Crystal, Space group, Method, Result, measured
Na₃PO₃Se, R3c, DFT-r2SCAN, energy above hull 0.0 meV/atom; cohesive energy 4.24 eV/atom; density 3.02 g/cm³, -
ScBi₂Na₃Te₆, C2/m, r2SCAN+rVV10, energy above hull 6 meV/atom; cohesive energy 3.20 eV/atom; density 5.78 g/cm³; formation energy with spin-orbit coupling -0.846 eV/atom, -
TlLi₂Br₃, P4̄m2, r2SCAN+rVV10, energy above hull 24 meV/atom; cohesive energy 3.12 eV/atom; density 4.77 g/cm³; formation energy with spin-orbit coupling -1.419 eV/atom, -
SnBiKCl₆, P4₂nm, r2SCAN+rVV10, energy above hull 65 meV/atom; cohesive energy 3.08 eV/atom; density 3.31 g/cm³; formation energy with spin-orbit coupling -1.378 eV/atom, -
C₁₅H₁₂Ag₂N₄O₆S, P1̄, r2SCAN+rVV10, energy above hull 445 meV/atom; cohesive energy 4.81 eV/atom; density 2.34 g/cm³, -
CdRbBr₃, Pnma, r2SCAN+rVV10, energy above hull 0.0 meV/atom; cohesive energy 2.78 eV/atom; density 4.73 g/cm³, density = 4.68 g/cm³ (NH4CdCl3 type)
ReAcTl₂O₆, C2/m, DFT-r2SCAN, energy above hull 53 meV/atom; cohesive energy 5.22 eV/atom; density 9.31 g/cm³; formation energy with spin-orbit coupling -1.944 eV/atom, -
Mg2(O2)F5, Cmmm, DFT-r2SCAN, energy above hull 50 meV/atom; cohesive energy 4.03 eV/atom; density 2.95 g/cm³, -